Calculated properties

With SOGGA, we obtain for Ni4CuAgAl6 (C2/m) a cell volume of 300.6 Å³ and a number of atoms in the cell of 24. Calculations on HfVW₂ (#216) with r²SCAN yield a cell volume of 261.6 Å³ and a number of formula units Z of 4. Calculations on Zr₂Mo₂C₃ (#166) with r²SCAN yield a cell volume (hexagonal axes, 21 atoms) of 267.1 Å³ and a volume per atom of 12.72 Å³. Calculations on Cu5Ga (Cmmm) with PBEsol yield a cell volume (Z = 2) of 141.5 Å³ and a volume per atom of 11.79 Å³. With r²SCAN, we obtain for BaLaZnNbO6 (P1) a cell volume (10 atoms) of 132.5 Å³. Calculations on CsCuS₄ (#19) with r2SCAN+rVV10 yield a cell volume of 611.3 Å³, a number of formula units Z of 4 and a volume per atom of 25.47 Å³. With r2SCAN+rVV10, we obtain for diindium tritelluride (#9) a cell volume (Z = 4) of 722.8 Å³. With revPBE, we obtain for PbZn₂SSe₂ (#164) a cell volume of 132.7 Å³ and a number of formula units Z of 1. With r²SCAN, we obtain for AgCuHgGeTe₄ (#82) a cell volume (Z = 2) of 486.9 Å³. With r²SCAN, we obtain for manganese monoboride (#141) a cell volume (Z = 8) of 134.4 Å³. Calculations on NbAuAl (#187) with r2SCAN+rVV10 yield a cell volume (3 atoms) of 50.16 Å³. With BEEF-vdW, we obtain for Ba2MgCd (P4/mmm) a cell volume of 161.4 Å³ and a number of formula units Z of 1.